Simulation summary

Within r2SCAN meta-GGA, Mo (Fm-3m) is found to have a volume of the unit cell of 63.63 Å³ and a number of atoms in the cell of 4.

Within r²SCAN+rVV10, tetragonal ZrZnBi2 (I4/mcm) is found to have a volume of the unit cell of 383.5 Å³, a number of formula units Z of 4 and a volume per atom of 23.97 Å³.

Within DFT-LDA, gamma-germanium nitride (Fd-3m) is found to have a volume of the unit cell of 548.1 Å³ and a number of atoms in the cell of 56.

Within SCAN, orthorhombic CsYCdSe3 (Cmcm) is found to have a volume of the unit cell (Z = 4) of 763.7 Å³ and a volume per atom of 31.82 Å³.

Within r²SCAN+rVV10, rhombohedral LiTl2BO3 (R3) is found to have a volume of the unit cell (hexagonal axes) of 357.4 Å³ and a number of atoms in the cell of 21.

CsMnCl3 (Pm-3m) was studied in r²SCAN+U+rVV10, where its volume of the unit cell equals 132.1 Å³ and its number of formula units Z equals 1.

Within SG4, Zr3Zn (Pm-3m) is found to have a volume of the unit cell (Z = 1) of 79.38 Å³.

tetragonal CuInGe2N4 (I-4) was studied in r²SCAN+rVV10, where its volume of the unit cell equals 191.8 Å³ and its number of atoms in the cell equals 16.

Ni6RhGa (C2/m) was studied in r2SCAN meta-GGA, where its volume of the unit cell (Z = 2) equals 180.6 Å³ and its volume per atom equals 11.29 Å³.

L10 NiCo was studied in WC, where its volume of the unit cell (Z = 1) equals 20.88 Å³ and its volume per atom equals 10.44 Å³.

monoclinic Sn5Si6 (C2/c) was studied in TPSS, where its volume of the unit cell (Z = 4) equals 952.8 Å³.

Within GFN1-xTB (tight binding), HfTi3N4 (P4/mmm) is found to have a volume of the unit cell of 75.61 Å³, a number of formula units Z of 1 and a volume per atom of 9.451 Å³.

tetragonal V2CO (I41/amd) was studied in r2SCAN meta-GGA, where its volume of the unit cell equals 146.3 Å³ and its number of formula units Z equals 4.

Within HISS, cubic Ti6IrBi (Pm-3) is found to have a volume of the unit cell of 133.4 Å³ and a number of formula units Z of 1.

rhombohedral K4Np3S8 (R-3m) was studied in r²SCAN+rVV10, where its volume of the unit cell (hexagonal axes) equals 1357 Å³ and its number of atoms in the cell equals 45.

trigonal BaAl2C2 (P-3m1) was studied in r²SCANh, where its volume of the unit cell (Z = 1) equals 76.15 Å³.

tetragonal Sr2CaRuS6 (I4/m) was studied in SevenNet-0 (machine-learned potential), where its volume of the unit cell (20 atoms) equals 452.5 Å³ and its volume per atom equals 22.63 Å³.

cubic Ge3Sn5 (P-43m) was studied in DFT (PBEsol), where its volume of the unit cell equals 240.6 Å³ and its number of formula units Z equals 1.

Within r2SCAN meta-GGA, Li5Sr2Mg2O2F9 (P21/m) is found to have a volume of the unit cell of 877.6 Å³, a number of atoms in the cell of 80 and a volume per atom of 10.97 Å³.

Within HSE06 hybrid DFT, double perovskite Ba2NiMoO6 (Fm-3m) is found to have a volume of the unit cell of 520.0 Å³ and a number of formula units Z of 4.

Within PET-OMat-S (machine-learned potential), trigonal Rb3Na3Cd6AsP5 (P31m) is found to have a volume of the unit cell of 495.2 Å³, a number of atoms in the cell of 18 and a volume per atom of 27.51 Å³.

cubic HfPtNiIn (F-43m) was studied in HSE06 hybrid DFT, where its volume of the unit cell (Z = 4) equals 266.0 Å³ and its volume per atom equals 16.62 Å³.

Within HSE06 hybrid DFT, β-magnesium pyrophosphate (C2/m) is found to have a volume of the unit cell (Z = 2) of 235.4 Å³.

Within r2SCAN meta-GGA, NaSr2Au4 (R-3m) is found to have a volume of the unit cell (hexagonal axes, Z = 3) of 529.0 Å³ and a volume per atom of 25.19 Å³.